crystal & symmetry & system & theory & result \\
\hline
Sr2AgSn3 & Cm & - & r2SCAN meta-GGA & elastic stiffness constant C$_{46}$ -9.6 GPa \\
monoclinic VSeBr & C2/m, monoclinic & - & r2SCAN+SOC & orbital magnetic moment of vanadium with spins along the b axis -0.019 μ_B; orbital magnetic moment of bromine with spins along the b axis 0.002 μ_B; μ$_{orb}$ of V (spins ∥ [0.02 0 1]) -0.011 μ_B; μ$_{orb}$ of Br (spins ∥ [0.02 0 1]) 0.002 μ_B \\
SrSiAsP & I212121 & - & DFT (PBEsol) & isotropic aggregate V$_{P}$ 4.657 km s⁻¹; transverse sound velocity v$_{t}$ of the polycrystalline aggregate 2.452 km s⁻¹; Θ$_{D}$ (elastic) 285.1 K \\
tetragonal NpMn$_{2}$Si$_{2}$ & I4/mmm, tetragonal & - & r2SCAN meta-GGA & reflectance (λ = 450 nm) 45 %; reflectance (λ = 550 nm) 50 %; reflectance (λ = 633 nm) 52 %; reflectance (λ = 650 nm) 53 % \\
monoclinic NaLi$_{3}$Zr$_{2}$Se$_{6}$ & C2, monoclinic & - & r2SCAN meta-GGA & orientationally averaged effective hole mass (harmonic average) 0.457 mₑ; highest zone-center phonon frequency of the computed cell 287.0 cm^-1; Na$_{2}$ZrSe$_{3}$–Li$_{2}$ZrSe$_{3}$ mixing energy (C2/m endmembers as reference) 6.600 meV per atom \\
monoclinic La$_{2}$NiSn$_{3}$ & Cm, monoclinic & - & r2SCAN meta-GGA & reflectance (λ = 450 nm) 48 %; reflectance (λ = 550 nm) 52 %; reflectance (λ = 633 nm) 55 %; reflectance (λ = 650 nm) 55 % \\
tetragonal AgMg$_{2}$GaS$_{4}$ & I$\bar{4}$2m, tetragonal & point defect $\mathrm{Mn_{Mg}}$ & r2SCAN with HSE06 band edges & free-to-bound emission linewidth at room temperature (electron capture in charge state +1) 0.28 eV \\
monoclinic Cu$_{2}$ZnIn$_{2}$Se$_{5}$ & Cm, monoclinic & - & MACE-MPA-0 (machine-learned potential) & lowest q = 0 optical phonon frequency ν$_{opt}$ (minus sign if imaginary) 37.49 cm^-1 \\